DFT results

rhombohedral Ba$_{2}$NiIrGa$_{6}$ (space group R$\bar{3}$m)
functional: r2SCAN meta-GGA
electrons per atom (filled shells, Ba 5p): 5.9
band centre from the Fermi level (filled shells, Ba 5p): -13.95 eV
electrons per atom (filled shells, Ni 3d): 8.9
band centre from the Fermi level (filled shells, Ni 3d): -2.37 eV
electrons per atom (filled shells, Ir 5d): 8.1
band centre from the Fermi level (filled shells, Ir 5d): -3.29 eV